Simulation summary

Formula & Symmetry & Method & Remark & Total magnetic moment [μB/formula unit] \\
\hline
tetragonal Nb3 O10 Sr4 & #139 & r2SCAN & - & 0.00 \\
orthorhombic Co1 Mn1 O4 Si1 & #62 & r2SCAN+U & - & 0.00 \\
tetragonal Co1 Ni4 Pt4 & #139 & HSE06 & another spin order may be lower & 7.31 \\
tetragonal Mg1 N5 Sc2 Zr2 & #139 & PBEsol & - & 0.00 \\
cubic C1 Mn4 & #221 & LDA+SOC & doubtful: the cells may be in different spin or electronic states, so their differences needn't come from the stated change & 1.17 \\
cubic Fe13 Ge3 & #221 & PBEsol & - & 24.89 \\
trigonal Ga3 In1 S6 & #162 & r2SCAN+rVV10 & - & 0.00 \\
hexagonal C2 Mn1 Ti3 & #194 & r2SCAN & - & 0.00 \\